Calculated properties

crystal, symmetry, method, result
AgRbI₄, "C2/m, No. 12", r2SCAN+rVV10 shifted to the HSE06 gap, photon energy hν at the 10 per micron onset of direct absorption 2.12 eV; theoretical maximum power conversion efficiency of a 0.5 μm thick solar cell from direct absorption 20.2 %
KCs₂AsBr₆, "Fm3̄m, No. 225", r2SCAN+rVV10 shifted to the HSE06 gap, "photon energy hν at the 10 per micron onset of direct absorption 3.85 eV; linear absorption coefficient (direct transitions, 589 nm) 0.00 per μm; theoretical maximum power conversion efficiency of a 0.5 μm thick solar cell from direct absorption 0.6 %"
LaAgCs₂Br₆, "Fm3̄m, No. 225", r2SCAN+rVV10 shifted to the HSE06 gap, "photon energy hν at the 10 per micron onset of direct absorption 5.41 eV; linear absorption coefficient (direct transitions, 589 nm) 0.00 per μm; theoretical maximum power conversion efficiency of a 0.5 μm thick solar cell from direct absorption 0.0 %"
double perovskite WMnBa₂O₆, "Fm3̄m, No. 225", r2SCAN+U shifted to the HSE06 gap, "photon energy hν at the 10 per micron onset of direct absorption 4.77 eV; linear absorption coefficient (direct transitions, 589 nm) 0.00 per μm; theoretical maximum power conversion efficiency of a 0.5 μm thick solar cell from direct absorption 1.4 %"
LuAgRb₂F₆, "Fm3̄m, No. 225", r2SCAN shifted to the HSE06 gap, "photon energy hν at the 10 per micron onset of direct absorption 7.68 eV; linear absorption coefficient (direct transitions, 589 nm) 0.00 per μm; theoretical maximum power conversion efficiency of a 0.5 μm thick solar cell from direct absorption 0.0 %"
Rh₅Sr₆O₁₅, "R32, No. 155", r2SCAN shifted to the HSE06 gap, photon energy hν at the 10 per micron onset of direct absorption 1.93 eV; theoretical maximum power conversion efficiency of a 0.5 μm thick solar cell from direct absorption 28.1 %
AmPaRa₂O₆, "Fm3̄m, No. 225", r2SCAN shifted to the HSE06 gap, "photon energy hν at the 10 per micron onset of direct absorption 3.29 eV; linear absorption coefficient (direct transitions, 589 nm) 0.00 per μm; theoretical maximum power conversion efficiency of a 0.5 μm thick solar cell from direct absorption 0.5 %"
KI₂, "I4/mmm, No. 139", r2SCAN+rVV10 shifted to the HSE06 gap, photon energy hν at the 10 per micron onset of direct absorption 2.09 eV; theoretical maximum power conversion efficiency of a 0.5 μm thick solar cell from direct absorption 19.6 %
CsF₅, "P6₃/mmc, No. 194", r2SCAN shifted to the HSE06 gap, "photon energy hν at the 10 per micron onset of direct absorption 5.07 eV; linear absorption coefficient (direct transitions, 589 nm) 0.00 per μm; theoretical maximum power conversion efficiency of a 0.5 μm thick solar cell from direct absorption 0.0 %"
NiCs₂F₆, "Fm3̄m, No. 225", r2SCAN+U shifted to the HSE06 gap, "photon energy hν at the 10 per micron onset of direct absorption 5.17 eV; linear absorption coefficient (direct transitions, 589 nm) 0.00 per μm; theoretical maximum power conversion efficiency of a 0.5 μm thick solar cell from direct absorption 0.0 %"
IrFeLi₄O₆, "C2, No. 5", r2SCAN+U shifted to the HSE06 gap, photon energy hν at the 10 per micron onset of direct absorption 1.54 eV
Sc₂Zn₅Ba₃O₁₁, "F4̄3m, No. 216", r2SCAN shifted to the HSE06 gap, "photon energy hν at the 10 per micron onset of direct absorption 4.86 eV; linear absorption coefficient (direct transitions, 589 nm) 0.00 per μm; theoretical maximum power conversion efficiency of a 0.5 μm thick solar cell from direct absorption 0.0 %"
WMnSrRaO₆, "F4̄3m, No. 216", r2SCAN+U shifted to the HSE06 gap, "photon energy hν at the 10 per micron onset of direct absorption 4.73 eV; linear absorption coefficient (direct transitions, 589 nm) 0.00 per μm; theoretical maximum power conversion efficiency of a 0.5 μm thick solar cell from direct absorption 1.7 %"
NbKO₃, "Pm3̄m, No. 221", r2SCAN shifted to the HSE06 gap, "photon energy hν at the 10 per micron onset of direct absorption 3.73 eV; linear absorption coefficient (direct transitions, 589 nm) 0.00 per μm; theoretical maximum power conversion efficiency of a 0.5 μm thick solar cell from direct absorption 0.8 %"
AuRbCs₂F₆, "Fm3̄m, No. 225", r2SCAN shifted to the HSE06 gap, "photon energy hν at the 10 per micron onset of direct absorption 3.11 eV; linear absorption coefficient (direct transitions, 589 nm) 0.00 per μm; theoretical maximum power conversion efficiency of a 0.5 μm thick solar cell from direct absorption 0.7 %"